Simulation summary

With r2SCAN, we obtain for a-SiO<sub>2</sub>/largely crystalline HfO<sub>2</sub> with a dipole layer of mixed oxide, 50% Ce plus 50% Mg (remark: a learned potential made the glass) a Vth change of -0.422 V, an extra thickness of 2.214 angstrom and a formation energy E<sub>f</sub> per cation (crystalline oxide reference) of 0.293 eV.
Calculations on B-type aluminum metaphosphate (P2<sub>1</sub>/c) with r2SCAN yield an average vibrational frequency of the aluminum atoms of 419 cm^-1, an average vibrational frequency of the phosphorus atoms of 657 cm^-1 and an average vibrational frequency of the oxygen atoms of 559 cm^-1.
Calculations on positive charge carriers (holes) in lead tin telluride (PbSn<sub>3</sub>Te<sub>4</sub>) (Cmmm) with HSE06+SOC yield a maximum power factor divided by relaxation time at 300 K of 52 ×10¹⁰ W/(m K² s), a maximum power factor divided by relaxation time at 600 K of 110 ×10¹⁰ W/(m K² s) and a maximum power factor divided by relaxation time at 900 K of 160 ×10¹⁰ W/(m K² s).
With r²SCAN's bands fitted to HSE06's (with spin-orbit coupling), we obtain for Al2BiAs (I-42d) an E<sub>g</sub> used (HSE06+SOC) of 1.14 eV.
With r2SCAN, we obtain for dolerophanite (copper oxysulfate) a ΔE<sub>f</sub> of -1.09 eV/atom. Experiment gives it a formation enthalpy of -927.6 kJ/mol (298 K).
With r²SCAN+rVV10, we obtain for Ba<sub>3</sub>Pt<sub>2</sub> intermetallic (R-3m) an ε′(633 nm) of 3.5 and an imaginary relative permittivity (2nk) at 633 nm of 4.8.
With r²SCAN+SOC, we obtain for C<sub>14</sub>H<sub>14</sub>N<sub>2</sub>O<sub>6</sub>Sn (C2/c) a valence-band spin splitting of 0.00 meV, a linear spin-splitting coefficient for holes of 0.00 eV Å, a conduction band spin-splitting energy of 0.00 meV and a conduction band spin splitting parameter α<sub>c</sub> of 0.00 eV Å.
With PBEsol, we obtain for ordered AlSi<sub>0.5</sub>Ge<sub>0.5</sub>O<sub>3</sub> (P31m) a hole effective mass (harmonic mean over directions) of 0.752 m0, a Hill-averaged shear modulus G<sub>H</sub> of 79.13 GPa, a Hill Young's modulus E<sub>H</sub> of 200.6 GPa, a maximum zone-centre vibrational frequency of the computational cell of 862.6 cm^-1, an AlGeO<sub>3</sub>–AlSiO<sub>3</sub> mixing energy (P-31m endmembers as reference) of -11.49 meV per atom and an isotropic Poisson ratio (VRH) of 0.267.
With r2SCAN, we obtain for Mg<sub>4</sub>Ag<sub>3</sub>Zn intermetallic (R-3m) (remark: metallic, and in good metals electrons carry most of the heat) a Pugh's ratio B/G of 2.20, a longitudinal acoustic velocity of 4.37 km s⁻¹, a transverse wave speed c<sub>T</sub> of 2.32 km s⁻¹, a mean acoustic wave velocity of 2.60 km s⁻¹, a Debye characteristic temperature of 296 K and a minimum lattice thermal conductivity κ<sub>min</sub> of 0.73 W/m·K.
With r2SCAN, we obtain for a (10-11) slab of Th<sub>2</sub>Mn<sub>3</sub>Al intermetallic (R-3m) an electron work function of 2.97 eV.
Calculations on Ca<sub>3</sub>IrGa<sub>3</sub> intermetallic (C2/m) with r2SCAN yield an average Bader volume of Ca of 15.4 Å3, an average Bader volume of Ir of 29.4 Å3 and an average Bader volume of Ga of 29.2 Å3.
Calculations on Na<sub>2</sub>AuBi intermetallic (Cmcm) with HSE06+SOC yield an intrinsic a-axis conductivity normalised by the relaxation time τ at 300 K of 0.0012 ×10¹⁸ per Ω m s, an intrinsic a-axis conductivity normalised by the relaxation time τ at 600 K of 0.11 ×10¹⁸ per Ω m s, an intrinsic a-axis conductivity normalised by the relaxation time τ at 900 K of 0.59 ×10¹⁸ per Ω m s, a relaxation-time-normalized electrical conductivity of the undoped crystal parallel to the b axis at 300 K of 0.00025 ×10¹⁸ per Ω m s, a relaxation-time-normalized electrical conductivity of the undoped crystal parallel to the b axis at 600 K of 0.052 ×10¹⁸ per Ω m s and a relaxation-time-normalized electrical conductivity of the undoped crystal parallel to the b axis at 900 K of 0.54 ×10¹⁸ per Ω m s.
Calculations on C<sub>15</sub>H<sub>26</sub>O<sub>3</sub>S (P1) with r²SCAN+rVV10 yield a modulus of rigidity of 6.4 GPa, an elastic modulus of 16.2 GPa, a negative ratio of transverse to axial strain of 0.27, a theoretical density of 1.34 g cm⁻³, a bulk modulus of elasticity of 11.5 GPa and a universal anisotropy factor A<sub>U</sub> of 2.6.
Calculations on rubidium lead bismuth oxide (RbPbBiO<sub>3</sub>) (P2<sub>1</sub>/m) with r²SCAN shifted to the HSE06 gap yield a zero-frequency electronic refractive index of 2.16, an optical permittivity ε<sub>opt</sub> of 4.68, a n(589 nm) of 2.27, a long-wavelength Δn of 0.138, a birefringence Δn at 589 nm of 0.136 and an E<sub>onset</sub> (direct absorption, α = 1/μm) of 3.13 eV.
Calculations on the Lu<sub>3</sub>Si<sub>5</sub>/Si(110) interface, with Y segregated at the interface with r²SCAN with HSE06 band edges (remark: this method failed its lab check) yield a Schottky barrier Φ<sub>n</sub> of 0.76 eV and a Schottky barrier Φ<sub>p</sub> of 0.36 eV.
Calculations on sodium lithium uranium selenide (NaLiUSe<sub>3</sub>) (C2/m) with r2SCAN yield a d<sub>NN</sub>(Li–Se) of 2.78 angstrom, a d<sub>NN</sub>(U–Se) of 2.82 angstrom and a d<sub>NN</sub>(Na–Se) of 2.99 angstrom.
Calculations on V6O5F19 (P1) with r²SCAN+U+rVV10 yield a calculated minimum vertical gap between the valence and conduction bands of 1.74 eV.
With r2SCAN, we obtain for a (102) slab of cerussite (lead carbonate) a surface energy of 0.28 J/m².
With r2SCAN, we obtain for platinum indium germanide (Pt<sub>12</sub>In<sub>3</sub>Ge) (P4/mmm) an average Bader volume of Pt of 17.1 Å3, an average Bader volume of In of 12.7 Å3 and an average Bader volume of Ge of 11.9 Å3.
With r²SCAN+rVV10, we obtain for rhombohedral Ga<sub>2</sub>O<sub>3</sub>(0001) deposited on cubic Rb<sub>2</sub>Se(111) a work of separation per unit area of 0.809 J/m², a minimum atom–atom distance between film and substrate of 2.61 angstrom and a potential step due to the interface dipole of 2.95 eV.
With r²SCAN+SOC, we obtain for calcium bismuth telluride (CaBi<sub>2</sub>Te<sub>4</sub>) (R-3m) (remark: The undoped crystal's own electrons and holes change the coefficient by 10 μV/K or more up to 10¹⁸ per cm³ at 300 K, up to 10¹⁹ at 600 K and up to 10²⁰ at 900 K, and the second set's often at heavier doping and lower temperature too. Those values, of which some even have their sign reversed, hang on the gap, and on giving electrons and holes the same relaxation time. r2SCAN usually makes a gap too narrow. HSE06 gives these bands a gap of 0.16 eV) a 300 K conductivity-to-relaxation-time ratio (undoped) of 0.21 ×10¹⁸ per Ω m s, a 600 K conductivity-to-relaxation-time ratio (undoped) of 1.0 ×10¹⁸ per Ω m s and a 900 K conductivity-to-relaxation-time ratio (undoped) of 2.1 ×10¹⁸ per Ω m s.
With r²SCAN+rVV10 with HSE06 band edges, we obtain for a ζ-Fe2N-type V<sub>2</sub>C(111)/B1 MgO(100) Schottky contact (remark: this method failed a lab check: a barrier's change between two metals on one substrate) a Schottky barrier Φ<sub>n</sub> of 2.32 eV and a Schottky barrier Φ<sub>p</sub> of 4.38 eV.
With rVV10, we obtain for ordered BiSeI<sub>0.5</sub>Br<sub>0.5</sub> (Pm) (+0.8% uniaxial strain along [001]) a calculated direct band gap of 1.158 eV.
Calculations on yttrium bismuth arsenide (Y<sub>3</sub>BiAs) (Pnma) with r²SCAN+rVV10 yield an average Bader volume of Y of 19.8 Å3, an average Bader volume of Bi of 44.1 Å3 and an average Bader volume of As of 34.1 Å3.
With r²SCAN+rVV10, we obtain for cubic Laves phase MgCu<sub>2</sub>(110) deposited on hexagonal NbAu<sub>2</sub>(10-11) a work of separation per unit area of 2.97 J/m², a minimum atom–atom distance between film and substrate of 2.41 angstrom and a work function of the film minus that of the substrate of -0.70 eV.
With r2SCAN, we obtain for ordered Ga<sub>0.875</sub>Al<sub>0.125</sub>As (F-43m) (at 300 K) a cubic anharmonic force as a percentage of the harmonic force at classical thermal displacements of 16 and a four-phonon percentage of the total scattering rate of heat-carrying phonons of 9.
Calculations on Nb<sub>4</sub>C<sub>2</sub>AsS (P-6m2) with r2SCAN yield an electric field gradient V<sub>zz</sub> at C of 0.38 ×10²¹ V/m², a (V<sub>xx</sub> − V<sub>yy</sub>)/V<sub>zz</sub> at the C site of 0.00, an electric field gradient V<sub>zz</sub> at As of -3.73 ×10²¹ V/m², a (V<sub>xx</sub> − V<sub>yy</sub>)/V<sub>zz</sub> at the As site of 0.00, a magnitude of the As quadrupole coupling constant of 28.1 MHz and a highest As NQR frequency of 14.0 MHz.
Calculations on 1T-hafnium ditelluride (P-3m1) with r²SCAN+D4 yield a mean atomic volume of 31.5 Å³/atom.
Calculations on titanium zinc silicide (TiZn<sub>2</sub>Si) (P4/mmm) (+2% biaxial strain in the (001) plane) with r2SCAN yield an out-of-plane strain normal to (001) of -1.198 %.
With HSEsol, we obtain for ordered Mg<sub>0.6</sub>Cd<sub>0.4</sub> (C2/m) a mean atomic volume of 22.2 Å³/atom.
With r2SCAN, we obtain for iridium indium silicide (Ir<sub>12</sub>In<sub>2</sub>Si<sub>7</sub>) (P-6) a free-carrier plasma frequency of 1.50 eV, a √⟨v_F²⟩ of 1.90 ×10⁵ m/s, a figure of merit ρ<sub>0λ</sub> of 46.5 ×10⁻¹⁶ Ω m², a minimum plasma energy ħω_p of 1.41 eV, a maximum plasma frequency of 1.54 eV and a ρ × λ (best axis) of 45.2 ×10⁻¹⁶ Ω m².
With r2SCAN, we obtain for zirconium niobium nitride (Zr<sub>3</sub>NbN) (Pm-3m) an ε<sub>2</sub> at 0.5 eV excluding the intraband (Drude) term of 24, an ε<sub>2</sub> at 0.75 eV excluding the intraband (Drude) term of 32, an ε<sub>2</sub> at 1 eV excluding the intraband (Drude) term of 45, an ε<sub>2</sub> at 1.25 eV excluding the intraband (Drude) term of 44, an ε<sub>2</sub> at 1.5 eV excluding the intraband (Drude) term of 30 and an ε<sub>2</sub> at 2 eV excluding the intraband (Drude) term of 21.